First-principles data

* CMg2Rh6 [Fm-3m]: DFT (r2SCAN) magnesium electric field gradient (V_zz) 0.00 ×10²¹ V/m², rhodium electric field gradient (V_zz) -3.77 ×10²¹ V/m², Rh-site field-gradient asymmetry parameter 0.00, carbon electric field gradient (V_zz) 0.00 ×10²¹ V/m²
* CaSO4·2H2O gypsum: r²SCAN+rVV10 calcium electric field gradient (V_zz) 2.23 ×10²¹ V/m², Ca-site field-gradient asymmetry parameter 0.23, unsigned quadrupole coupling constant (QCC) of Ca 2.20 MHz, highest-frequency Ca NQR line 0.469 MHz, sulfur electric field gradient (V_zz) 0.72 ×10²¹ V/m², S-site field-gradient asymmetry parameter 0.44
* Rh7Zr [Fm-3m]: DFT (r2SCAN) zirconium electric field gradient (V_zz) 0.00 ×10²¹ V/m²
* GeMg4Ru2Si [P-6m2]: DFT (r2SCAN) germanium electric field gradient (V_zz) 17.8 ×10²¹ V/m², Ge-site field-gradient asymmetry parameter 0.00, unsigned quadrupole coupling constant (QCC) of Ge 84.5 MHz, highest-frequency Ge NQR line 14.1 MHz, silicon electric field gradient (V_zz) 6.81 ×10²¹ V/m², Si-site field-gradient asymmetry parameter 0.00
* Y5GaS9 [P-1]: r²SCAN+rVV10 gallium electric field gradient (V_zz) -2.98 ×10²¹ V/m², Ga-site field-gradient asymmetry parameter 0.12, unsigned quadrupole coupling constant (QCC) of Ga 12.3 MHz, highest-frequency Ga NQR line 6.17 MHz
* AlIn4Sc5 [P4/mmm]: DFT (r2SCAN) aluminum electric field gradient (V_zz) -2.51 ×10²¹ V/m², Al-site field-gradient asymmetry parameter 0.00, unsigned quadrupole coupling constant (QCC) of Al 8.90 MHz, highest-frequency Al NQR line 2.67 MHz
* Ca2La2PdPt2 [C2/m]: DFT (r2SCAN) calcium electric field gradient (V_zz) -3.05 ×10²¹ V/m², Ca-site field-gradient asymmetry parameter 0.25, unsigned quadrupole coupling constant (QCC) of Ca 3.01 MHz, highest-frequency Ca NQR line 0.641 MHz, lanthanum electric field gradient (V_zz) 4.79 ×10²¹ V/m², La-site field-gradient asymmetry parameter 0.36
* GeNbRu2 [I4/mmm]: DFT (r2SCAN) ruthenium electric field gradient (V_zz) 3.45 ×10²¹ V/m², Ru-site field-gradient asymmetry parameter 0.00, unsigned quadrupole coupling constant (QCC) of Ru 38.3 MHz, highest-frequency Ru NQR line 11.5 MHz, niobium electric field gradient (V_zz) -1.69 ×10²¹ V/m², Nb-site field-gradient asymmetry parameter 0.00